Simulation summary

formula & symmetry & case & theory & remark & result \\
\hline
BaMgMnTe$_3$ & Cmcm & absolute temperature 300 K & r²SCAN+rVV10 & - & median v$_g$ (heat carriers, highest-κ direction) 1.3 km/s; median relaxation time τ of the heat carriers in the direction of maximum thermal conductivity 6.0 ps \\
InOF & Pbcm & - & DFT-r2SCAN & - & V$_{zz}$(In) 8.70 ×10²¹ V/m²; In-site field-gradient asymmetry parameter 0.81; In quadrupolar coupling magnitude 162 MHz; highest nuclear quadrupole resonance frequency of indium 25.6 MHz; V$_{zz}$(O) -1.54 ×10²¹ V/m²; O-site field-gradient asymmetry parameter 0.91 \\
IrPS & P2$_1$3 & - & DFT-r2SCAN & signs depend on the cell's orientation & r41 (ionic) -0.05 pm/V \\
TaFe2B2 & Cmmm & - & r²SCAN+rVV10 & - & density 10.37 g cm⁻³; signed distance to the hull of all other phases (positive above) 121 meV atom⁻¹; cohesion energy 6.55 eV/atom; density of states at the Fermi level 0.36 per eV per atom \\
Ca$_2$NbO$_3$ & C2/m & - & MACE-MPA-0 (machine-learned potential) & - & stiffness matrix element C44 91.04 GPa; largest normal-mode wavenumber at the simulation cell's Brillouin-zone center 479.5 cm^-1; ν$_H$ 0.281; longitudinal acoustic velocity (polycrystalline average) 7.346 km/s; transverse acoustic velocity v$_T$ in polycrystalline form 4.057 km/s; elastic-constant Debye temperature T$_D$ 576.6 K \\
Rb$_2$Tl$_2$RhO$_6$ & C2/m & - & DFT-r2SCAN & - & D(E$_F$) 0.30 per eV per atom \\
monoclinic ZnAs$_2$ & - & - & HSE06+SOC & - & intrinsic electrical conductivity divided by the relaxation time at 600 K 0.00063 ×10¹⁸ per Ω m s; intrinsic electrical conductivity divided by the relaxation time at 900 K 0.022 ×10¹⁸ per Ω m s \\
CsKMoBr$_6$ & P312 & - & r²SCAN+U+rVV10 & - & volume per atom 40 Å3/atom \\
CdTe & - & phosphorus–vacancy complex (P$_\text{Te}$–V$_\text{Cd}$) & DFT-HSE06 & P_Te–v_Cd can rearrange into a lower defect & total magnetization for charge state q = -2 1 Bohr magnetons \\
NaBaLaCl6 & P3 & on the lattice of NaBaLaBr6 & DFT-HSE06 & - & lowest ω$_{opt}$(Γ) (< 0 if imaginary) -40.75 cm^-1 \\
Sc$_3$Zn$_2$Ga$_3$ & Cmcm & - & DFT-r2SCAN & - & orbital-resolved DOS at E$_F$ for Sc 3d (eV⁻¹ per Sc atom) 0.74; orbital-resolved DOS at E$_F$ for Zn 3d (eV⁻¹ per Zn atom) 0.014; orbital-resolved DOS at E$_F$ for Ga 4s (eV⁻¹ per Ga atom) 0.015; orbital-resolved DOS at E$_F$ for Ga 4p (eV⁻¹ per Ga atom) 0.21 \\
ScNbSi & P4/nmm & - & DFT-r2SCAN & - & lattice parameter a 3.895 Å; unit-cell parameter c 7.349 Å \\